Within DFT-r2SCAN, L12 Ni₃Al ((001)-plane biaxial strain: +1.6%) is found to have a lowest zone-center optical phonon frequency (negative if imaginary) of 207.1 cm⁻¹.
monoclinic Cs₂TlGaSe₆ (No. 8) was studied in PET-OMat-S (machine-learned potential), where its lowest zone-center optical phonon frequency (negative if imaginary) equals 23.17 cm⁻¹.
cubic ScNi₅ (No. 216) (+1.6% (111) biaxial strain, out-of-plane dimension fixed) was studied in DFT-PBEsol, where its lowest zone-center optical phonon frequency (negative if imaginary) equals 96.43 cm⁻¹.
quaternary Heusler MnFeCoSi was studied in BEEF-vdW, where its lowest zone-center optical phonon frequency (negative if imaginary) equals 258.0 cm⁻¹.